Calculated properties

Gd8Lu7CrO24 (gadolinium lutetium chromium oxide) [P-1, no. 2] | DFT-r2SCAN | unit cell volume (40 atoms) 536.4 Å³
Cs3RhO4 (cesium rhodium oxide) [I4/mmm, no. 139] | MACE-MPA-0 (machine-learned potential) | volume of the conventional unit cell (16 atoms) 387.2 Å³
Ba4Si3GeO12 [P1, no. 1] | DFT-r2SCAN | cell volume 326.6 Å³ | number of formula units Z 1
Cd2SnGeP4 [I-4] | MACE-MPA-0+D3(BJ) (machine-learned potential) | volume of the conventional unit cell 383.2 Å³ | number of formula units Z 2